First-principles data

r2SCAN meta-GGA run on Zr6RhGe2 [P-62m] finished: unscreened free-carrier plasma energy ħω_p = 3.23 eV, smallest principal Drude plasma energy ħω_p = 2.51 eV, lowest plasmon energy = 17.07 eV, quasi-static Q_LSPR (−ε1/ε2) at 633 nm = 0.03, solar energy absorption of an opaque layer = 42 %, daylight transmission at 10 nm thickness = 23 %
r2SCAN meta-GGA run on Co4AgGa5 [P4/mmm] finished: modulus of rigidity = 58.7 GPa, Young's modulus = 156 GPa, transverse contraction ratio = 0.32, density ρ = 9.08 g/cm3, bulk modulus = 147 GPa, A^U = 0.31